Calculations on a fluorine dopant on a selenium site (F<sub>Se</sub>) in MgCu<sub>2</sub>SiTeSe<sub>3</sub> (Cm) (under growth conditions most conducive to the defect, on the 2a site at (0.89, 0, 0.74)) with r2SCAN with HSE06 band edges yield a ΔH<sub>f</sub> (E<sub>F</sub> = E<sub>VBM</sub> + E<sub>g</sub>/2) of 2.12 eV.

Calculations on a vacant copper site (Va<sub>Cu</sub>) in Cu<sub>3</sub>PSe<sub>2</sub>S<sub>2</sub> (Pmn2<sub>1</sub>) (under growth conditions most conducive to the defect, on the 2a site at (0, 0.17, 0)) with r2SCAN with HSE06 band edges yield a ΔH<sub>f</sub> (E<sub>F</sub> = E<sub>VBM</sub> + E<sub>g</sub>/2) of -0.54 eV.

With r2SCAN+rVV10 with HSE06 band edges, we obtain for a vacant calcium site (Va<sub>Ca</sub>) in Ga<sub>2</sub>Ca<sub>5</sub>Sb<sub>6</sub> (Pbam) (Wyckoff position 4g (0.09, 0.25, 0), chemical potential limit giving the lowest defect formation energy) (remark: further charges may be stable) a ΔH<sub>f</sub> (E<sub>F</sub> = E<sub>VBM</sub> + E<sub>g</sub>/2) of 1.04 eV.

With r2SCAN with HSE06 band edges, we obtain for a silicon dopant on an arsenic site (Si<sub>As</sub>) in Ca<sub>3</sub>Ge<sub>2</sub>As<sub>4</sub> (P2<sub>1</sub>/c) (Wyck. 4e, frac. coords 0.49 0.2 0.77, defect's lowest-energy growth limit) a ΔH<sub>f</sub> (E<sub>F</sub> = E<sub>VBM</sub> + E<sub>g</sub>/2) of 1.33 eV.

Calculations on a vacant zirconium site (Va<sub>Zr</sub>) in barium zirconium oxide (BaZrO<sub>3</sub>) (R-3c) (Δμ at the growth limit of lowest defect ΔH<sub>f</sub>) with r2SCAN with HSE06 band edges yield a ΔH<sub>f</sub> (E<sub>F</sub> = E<sub>VBM</sub> + E<sub>g</sub>/2) of 2.28 eV.

Calculations on a vacant barium site (Va<sub>Ba</sub>) in BiBa<sub>2</sub>O<sub>4</sub> (P1) (under growth conditions most conducive to the defect, on the 1a site at (0, 0, 0)) with r2SCAN with HSE06 band edges (remark: further charges may be stable) yield a ΔH<sub>f</sub> (E<sub>F</sub> = E<sub>VBM</sub> + E<sub>g</sub>/2) of 0.77 eV.

With r2SCAN with HSE06 band edges, we obtain for a hydrogen interstitial (H<sub>i</sub>) in spinel Sc<sub>2</sub>ZnO<sub>4</sub> (Δμ at the growth limit of lowest defect ΔH<sub>f</sub>) a ΔH<sub>f</sub> (E<sub>F</sub> = E<sub>VBM</sub> + E<sub>g</sub>/2) of 0.81 eV.

With r2SCAN with HSE06 band edges, we obtain for a vacant sulfur site (Va<sub>S</sub>) in MgAg<sub>2</sub>SiS<sub>4</sub> (I-4) (Δμ at the growth limit of lowest defect ΔH<sub>f</sub>) a ΔH<sub>f</sub> (E<sub>F</sub> = E<sub>VBM</sub> + E<sub>g</sub>/2) of 2.20 eV.

With r2SCAN+rVV10 with HSE06 band edges, we obtain for an antimony dopant on a tin site (Sb<sub>Sn</sub>) in Sn<sub>3</sub>CdCs<sub>2</sub>Se<sub>8</sub> (P2<sub>1</sub>2<sub>1</sub>2<sub>1</sub>) (under growth conditions most conducive to the defect, on the 4a site at (0.23, 0.43, 0.98)) a ΔH<sub>f</sub> (E<sub>F</sub> = E<sub>VBM</sub> + E<sub>g</sub>/2) of 0.54 eV.

With r2SCAN+rVV10 with HSE06 band edges, we obtain for the selenium self-interstitial (Se<sub>i</sub>) in MoW<sub>7</sub>Se<sub>16</sub> (P-6m2) (Δμ at the growth limit of lowest defect ΔH<sub>f</sub>) (remark: further charges may be stable) a ΔH<sub>f</sub> (E<sub>F</sub> = E<sub>VBM</sub> + E<sub>g</sub>/2) of 3.77 eV.

With r2SCAN+rVV10 with HSE06 band edges, we obtain for a hydrogen interstitial (H<sub>i</sub>) in SnCdCu<sub>2</sub>Te<sub>2</sub>S<sub>2</sub> (Fmm2) (Δμ at the growth limit of lowest defect ΔH<sub>f</sub>) (remark: further charges may be stable) a ΔH<sub>f</sub> (E<sub>F</sub> = E<sub>VBM</sub> + E<sub>g</sub>/2) of 1.29 eV.

With r2SCAN with HSE06 band edges, we obtain for a Pr-on-In substitution in cubic ordered In₀.₁₂₅Ga₀.₈₇₅As (#216) (in the growth regime where the defect forms most readily) a ΔH<sub>f</sub> (E<sub>F</sub> = E<sub>VBM</sub> + E<sub>g</sub>/2) of 2.68 eV.

With r2SCAN+rVV10 with HSE06 band edges, we obtain for a vacant tellurium site (Va<sub>Te</sub>) in AlAuTe<sub>2</sub> (P4<sub>2</sub>/m) (Δμ at the growth limit of lowest defect ΔH<sub>f</sub>) (remark: further charges may be stable) a ΔH<sub>f</sub> (E<sub>F</sub> = E<sub>VBM</sub> + E<sub>g</sub>/2) of 0.95 eV.

With r2SCAN with HSE06 band edges, we obtain for gallium on the germanium site (Ga<sub>Ge</sub>) in silver gallium germanium sulfide (AgGaGeS<sub>4</sub>) (I-4) (Δμ at the growth limit of lowest defect ΔH<sub>f</sub>) (remark: further charges may be stable) a ΔH<sub>f</sub> (E<sub>F</sub> = E<sub>VBM</sub> + E<sub>g</sub>/2) of 0.08 eV.

With r2SCAN+rVV10 with HSE06 band edges, we obtain for gallium on the aluminum site (Ga<sub>Al</sub>) in AlGaBaTe<sub>4</sub> (P4/nbm) (Δμ at the growth limit of lowest defect ΔH<sub>f</sub>) a ΔH<sub>f</sub> (E<sub>F</sub> = E<sub>VBM</sub> + E<sub>g</sub>/2) of 0.00 eV.

With r2SCAN+rVV10 with HSE06 band edges, we obtain for Cu vacancy in CuHg2AlSe4 (I-4) (in the growth that favours it most) a ΔH<sub>f</sub> (E<sub>F</sub> = E<sub>VBM</sub> + E<sub>g</sub>/2) of 0.23 eV.